Calculated properties

According to r2SCAN+D3(BJ), ZrTiSe₆ [P-1] has a mixing energy relative to ZrSe₃ and TiSe₃ in the P21/m structure of 9.824 meV/atom.